Crystal, Space group, Theory, Remark, Result
molybdenum difluoride dioxide, No. 42, r2SCAN+rVV10, -, cell volume V 252.0 Å³; number of atoms in the cell 20
ordered Cs0.5Na0.5Te, No. 194, r2SCAN+rVV10, -, cell volume (8 atoms) 349.4 Å³
TaNiP, No. 194, HSE06, -, unit cell volume (Z = 2) 78.73 Å³
Y6NiCuGe4, No. 13, r2SCAN, -, unit cell volume (24 atoms) 538.6 Å³; volume per atom 22.44 Å³
SnCuSi2O6, No. 15, r2SCAN, -, cell volume 511.0 Å³; number of formula units Z 4
KSr2Cr4P4, P4/nmm, r2SCAN+rVV10, -, volume of the conventional unit cell 495.0 Å³; number of atoms in the cell 22
Mn5FeCo4, No. 123, r2SCAN, doubtful, unit-cell volume 115.9 Å³; number of formula units Z 1; volume per atom 11.59 Å³
Hg2ZnCd3S2Se4, No. 1, PBEsol, doubtful: it relaxed to a cell whose proportions differ from the given one's by over 8%, conventional cell volume (Z = 1) 313.3 Å³; volume per atom 26.11 Å³
CuAuCl4, No. 15, r2SCAN+D4, -, unit cell volume (Z = 4) 508.8 Å³
SbAsO3, No. 15, r2SCAN+rVV10, -, volume of the conventional unit cell 659.2 Å³; number of formula units Z 8
NaZnAuO2, P4/nmm, HSE06, -, cell volume (10 atoms) 172.2 Å³
HfPt2Se6, No. 12, MACE-MPA-0+D3(BJ) (machine-learned potential), -, unit cell volume 403.0 Å³; number of formula units Z 2
anatase titania, -, vdW-DF2, -, unit cell volume (12 atoms) 146.6 Å³
perovskite yttrium scandate, -, r2SCAN, -, unit-cell volume 245.0 Å³; number of atoms in the cell 20
GeSnO4, No. 65, PBEsol, -, cell volume V 129.5 Å³; number of formula units Z 2; volume per atom 10.79 Å³
lead hexafluorozirconate, No. 67, r2SCAN, -, unit cell volume (32 atoms) 451.5 Å³
Ta2CuAl, No. 47, PET-MAD-S 1.6 (machine-learned potential), -, unit cell volume (4 atoms) 62.15 Å³
Co7Al, No. 225, OFR2, -, unit cell volume 342.6 Å³; number of formula units Z 4
Os2Ir7B, No. 187, r2SCAN, -, volume of the unit cell 134.4 Å³; number of atoms in the cell 10
alpha-molybdenum ditelluride, -, rVV10, -, volume of the conventional unit cell (Z = 2) 159.5 Å³
Ti4CN, No. 65, HSE06, -, unit cell volume 149.6 Å³; number of atoms in the cell 12; volume per atom 12.47 Å³
HfZrSi2, No. 14, PBEsol, -, volume of the conventional unit cell 271.6 Å³; number of formula units Z 4; volume per atom 16.98 Å³
LiPd, Fd-3m, r2SCAN, -, unit cell volume 229.0 Å³; number of formula units Z 8
ordered Zr0.5Ti0.5Se2, No. 10, LDA, -, cell volume 129.5 Å³; number of atoms in the cell 6; volume per atom 21.58 Å³